Formula	Space group	System	Functional	Result
Tl2Hg(SeO3)2	R-3m, no. 166	-	r²SCAN	nearest neighbours (Se–O) 1.70 Å; nearest neighbours (Hg–O) 2.40 Å; nearest neighbours (Tl–O) 2.90 Å
beta-MnNi	-	-	r2SCAN, Reuss's bound at 300 K	Reuss bulk modulus at 300 K by r2SCAN 146.6 GPa
Ti3Ni4	R-3	(14-50) surface, ending in TiNi over TiNi2	r²SCAN	tensile surface stress averaged over directions 3.0 N/m
AgCuZnTiSe4	I-4, no. 82	-	PET-OMat-S (machine-learned potential)	volume 24.1 Å³ per atom